DFT results

crystal; symmetry; method; result
trigonal SeS2; P-3m1; r2SCAN+D4; "volume of the unit cell 63.84 Å³; number of atoms in the cell 3"
cubic CaAlAg4; F-43m; PBEsol; "cell volume 461.4 Å³; number of formula units Z 4"
orthorhombic CoWP; Pnma; PBEsol; volume of the conventional unit cell (Z = 4) 142.3 Å³
rhombohedral NaAsNF; R3m; PET-MAD-S 1.6 (machine-learned potential); "unit cell volume (hexagonal axes) 154.2 Å³; number of formula units Z 3"
triclinic Sr20Ta8O39; P1; r2SCAN; "volume of the unit cell 1005 Å³; number of formula units Z 1"
Tm3Co2Si3; Cmcm; r2SCAN; volume of the conventional unit cell (32 atoms) 555.5 Å³
KAtF4; I4/mcm; PBE0; volume of the unit cell (Z = 4) 489.8 Å³
orthorhombic MgZnF4; Cmmm; PBE; "unit-cell volume 141.3 Å³; number of formula units Z 2; volume per atom 11.77 Å³"
monoclinic In2Al2P3Sb; Cm; r2SCAN+SOC; "unit cell volume 398.2 Å³; number of formula units Z 2"
trigonal MgHgMo2N4; P-3m1; PET-OMat-S (machine-learned potential); "unit cell volume 94.20 Å³; number of formula units Z 1"
triclinic Bi8S9O3; P1; MACE-MPA-0 (machine-learned potential); volume of the unit cell (20 atoms) 512.8 Å³
trigonal Al2H2FBr3; P3m1; r2SCAN+D3(BJ); "volume of the conventional unit cell 122.7 Å³; number of formula units Z 1; volume per atom 15.33 Å³"
rhombohedral BaAg2Si; R3m; HISS; volume of the conventional unit cell (hexagonal axes, 12 atoms) 315.9 Å³
Sr7Al12ZrO24Se2; Cm; r2SCAN; volume of the unit cell (Z = 2) 1589 Å³
rhombohedral CdTl4P4Se; R3m; r2SCAN; "unit-cell volume (hexagonal axes) 836.8 Å³; number of formula units Z 3"
monoclinic Mo3ReS5Te2Se; Pm; LDA; volume of the conventional unit cell (12 atoms) 227.3 Å³
tetragonal VMo3; P4/mmm; vdW-DF3-opt2; "cell volume 59.75 Å³; number of formula units Z 1"
orthorhombic In3PAs2; Imm2; GFN1-xTB (tight binding); "cell volume V 330.2 Å³; number of formula units Z 2"
orthorhombic SnSi3; Fmm2; LDA; "unit cell volume (16 atoms) 380.4 Å³; volume per atom 23.77 Å³"
B-Nb2O5; C2/c; MACE-MPA-0 (machine-learned potential); "unit cell volume (28 atoms) 359.8 Å³; volume per atom 12.85 Å³"
Ag2Si; P4/nmm; r2SCAN; "unit cell volume 104.1 Å³; number of atoms in the cell 6"
orthorhombic MgScInZn; Pmmm; r2SCAN; "cell volume V 79.86 Å³; number of atoms in the cell 4"
Ti7Rh6; R-3m; PBEsol; "cell volume (hexagonal axes) 586.0 Å³; number of formula units Z 3"
rhombohedral BiInTe3; R3m; r2SCAN+D3(BJ); unit cell volume (hexagonal axes, Z = 3) 497.8 Å³